Calculated properties

Sr11Mg2Si10 (space group C2/m), Mg 2p core level, reference: magnesium, in space group 194; r2SCAN; core-level binding energy referenced to the Fermi level: 49.78 eV; XPS chemical shift: 0.28 eV; ΔBE (initial-state contribution): -0.06 eV; final-state screening contribution to the chemical shift: 0.34 eV